Calculated properties

Crystal	Symmetry	System	Theory	Remark	Result
TaMoIr2	P4/mmm	-	r2SCAN	-	elastic tensor component C11 424 GPa; elastic tensor component C12 281 GPa; elastic tensor component C13 222 GPa; elastic tensor component C33 526 GPa; elastic tensor component C44 181 GPa; elastic tensor component C66 230 GPa
CoPtCl6	C2/c	-	r²SCAN+U+rVV10	-	average atomic basin volume of cobalt from Bader analysis 10.4 Å^3; average atomic basin volume of platinum from Bader analysis 14.2 Å^3; average atomic basin volume of chlorine from Bader analysis 26.0 Å^3
CaAs2S4	P1	-	r²SCAN+rVV10	-	energy above the ground-state hull 77 meV atom⁻¹; cohesive energy per atom 3.70 eV/atom; mass density 3.21 g/cm^3
TiSiO4	Cmmm	at 20 GPa	PBEsol	-	lowest Γ-point phonon frequency excluding acoustic modes (imaginary reported as negative) 100.9 cm-1; κl,avg (300 K) 39.65 W/(m K); isotopically pure lattice thermal conductivity κ_pure at room temperature, averaged over x, y and z 40.15 W/(m K)
Pb2TiVO6	I4mm	-	r²SCAN+U	-	V–O nearest-neighbor distance 1.66 Å; Ti–O nearest-neighbor distance 1.73 Å; Pb–O nearest-neighbor distance 2.43 Å
carbon replacing nitrogen at the HfN(111)-on-GaN(0001) interface	-	2.85×10¹⁴/cm²	r2SCAN	a lone dopant may differ; an idealized interface; this method failed its lab check on Si and Ge	substitutional impurity energy on the nitrogen site in the bulk region of GaN, referenced to the principal interface site 1.90 eV; substitutional impurity energy on the nitrogen site in the sixth atomic plane of GaN, referenced to the principal interface site 1.74 eV; ΔE vs. main interface site (N site, GaN atomic layer 4) 1.55 eV; energy for N-site substitution in the second GaN atomic layer with respect to the main interfacial site 1.11 eV; E_rel (replacing N, HfN atomic layer 3, ref. main interface site) 0.00 eV; substitutional impurity energy on the nitrogen site in the bulk region of HfN, referenced to the principal interface site -0.33 eV
C-type Sc2O3	-	defect pair of magnesium replacing scandium and magnesium replacing scandium	HSE06	-	metastable (1-/0) thermodynamic transition level above the valence band edge 1.56 eV; metastable (1-/0) thermodynamic transition level below the conduction band edge 4.14 eV; metastable (2-/1-) thermodynamic transition level above the valence band edge 1.18 eV; metastable (2-/1-) thermodynamic transition level below the conduction band edge 4.51 eV
Ti3Ir	Fm-3m	-	r2SCAN	-	magnetic moment per atom 0.0 μB/atom
Tl2SnF6	P-3m1	-	r²SCAN shifted to the HSE06 gap	-	refractive index perpendicular to the c axis at 589 nm 1.76; c-axis refractive index at 589 nm 1.74
CsCl-type ScPd	-	-	r2SCAN	-	rms electron velocity at the Fermi level 7.29 10⁵ m/s; plasma energy along the a direction 6.82 eV; ωp,b 6.82 eV; ħω_p,c 6.82 eV
Tl2ZrBr5F	I4mm	-	r²SCAN+rVV10	-	calculated band gap 2.6 eV
W2OF8	P1	-	r²SCAN+U+rVV10	-	elastic tensor component C24 -1.3 GPa; elastic tensor component C25 2.9 GPa; elastic tensor component C26 3.4 GPa; elastic tensor component C34 11.5 GPa; elastic tensor component C35 25.2 GPa; elastic tensor component C36 1.9 GPa
Au8In2Si	Cm	-	r2SCAN	-	average net Bader charge per Au atom -0.36 e; average net Bader charge per In atom 0.86 e; average net Bader charge per Si atom 1.14 e
U2O2Te	I4/mmm	-	r2SCAN	-	average net Bader charge per U atom 1.98 e; average net Bader charge per O atom -1.36 e; average net Bader charge per Te atom -1.25 e
MgPd5Se	P4/mmm	-	PBEsol	without LO-TO splitting	ω_max(Γ) 267 cm-1
Zn2InPN4	Pmn21	-	HSE06	-	calculated direct band gap 2.85 eV; mass density 6.00 g/cm^3; formation energy with respect to competing phases -4 meV atom⁻¹